Calculated properties

formula & symmetry & functional & remark & result \\
\hline
Y₂Ge₃ & Immm, no. 71 & r²SCAN & - & cell volume 218.0 Å³; number of formula units Z 2 \\
SnSe₂ & I4/mmm, no. 139 & rVV10 & - & volume of the conventional unit cell (12 atoms) 313.4 Å³ \\
BaCu2P2Se6 & P-1 & r2SCAN+rVV10 & - & unit cell volume 283.6 Å³; number of formula units Z 1 \\
ordered ZrAl₀.₅In₀.₅ & I4/mmm, no. 139 & BEEF-vdW & - & unit-cell volume (8 atoms) 167.1 Å³ \\
ordered Sc₀.₇₅In₀.₂₅N & I4/mmm, no. 139 & r²SCAN & - & cell volume (16 atoms) 187.3 Å³ \\
Ga₃Ni₄ & R3̄, no. 148 & r²SCAN & - & volume of the conventional unit cell (hexagonal axes) 491.4 Å³; number of atoms in the cell 42 \\
Re₃FeLa₅O₁₆ & P1̄, no. 2 & r2SCAN+U & - & conventional cell volume 325.0 Å³; number of formula units Z 1 \\
BaSI & Immm, no. 71 & r2SCAN+rVV10 & - & unit cell volume 462.7 Å³; number of atoms in the cell 12 \\
ordered Ca₂Ge₀.₅Si₀.₅ & P4/mmm, no. 123 & r²SCAN & - & unit cell volume 184.0 Å³; number of atoms in the cell 6 \\
PtTcZrSc & F4̄3m, no. 216 & r²SCAN & - & cell volume 279.8 Å³; number of formula units Z 4 \\
Al₃Ga₃N₅P & Pmm2, no. 25 & r²SCAN & - & cell volume 146.1 Å³; number of atoms in the cell 12 \\
half-Heusler TiIrSb & F-43m & PET-OMAD-S+D3(BJ) (machine-learned potential) & - & conventional cell volume (12 atoms) 220.9 Å³ \\
Pr₂SeH₄ & R3̄m, no. 166 & GGA-PBEsol & - & unit cell volume (hexagonal axes) 279.3 Å³; number of atoms in the cell 21 \\
kagome SnFe & P6/mmm, no. 191 & r²SCAN & - & unit cell volume 110.2 Å³; number of formula units Z 3 \\
ZnY₂P₂Br₂ & R3m, no. 160 & r²SCAN & - & cell volume (hexagonal axes) 1158 Å³; number of formula units Z 6; volume per atom 27.56 Å³ \\
SmFe10Si2 & Immm & r²SCAN & - & conventional cell volume 340.6 Å³; number of formula units Z 2; volume per atom 13.10 Å³ \\
GaTi₃ & Pmmn, no. 59 & SCAN+rVV10 & - & volume of the conventional unit cell 128.8 Å³; number of atoms in the cell 8 \\
GdRh2Si2 & I4/mmm & GGA-PBEsol & - & cell volume 161.3 Å³; number of atoms in the cell 10 \\
YCa₂H₇ & P3̄m1, no. 164 & r2SCANh & - & volume of the conventional unit cell (Z = 1) 118.1 Å³; volume per atom 11.81 Å³ \\
TiCr₂AlN₄ & P3m1, no. 156 & r²SCAN & - & conventional cell volume 755.2 Å³; number of atoms in the cell 80 \\
RhCu₂I₆ & R3̄, no. 148 & rVV10 & - & cell volume V (hexagonal axes) 810.6 Å³; number of formula units Z 3 \\
In₅Cu₂Ag & Cm, no. 8 & PET-OMAD-S (machine-learned potential) & - & volume of the unit cell (Z = 2) 321.5 Å³; volume per atom 20.10 Å³ \\
C₈H₇BrO₂Ru & P1̄, no. 2 & DFT-LDA & doubtful: the cell isn't fully relaxed & unit cell volume 415.5 Å³; number of atoms in the cell 38; volume per atom 10.93 Å³ \\
Sc₁₅PtGe₈Se₃₂ & C2/m, no. 12 & r2SCANh & - & conventional cell volume (Z = 2) 2859 Å³ \\